[r2SCAN, of the electrons alone, at long wavelengths] YTiTaO6 [Pna21]: birefringence Δn = 0.133, refractive index = 2.266
[r2SCANh, of the electrons alone, at long wavelengths] TiPoO4 [P21]: birefringence Δn = 0.195, refractive index = 2.491
[r2SCANh, of the electrons alone, at long wavelengths] hexagonal perovskite Ba5Ta4O15: birefringence Δn = 0.105, refractive index = 2.052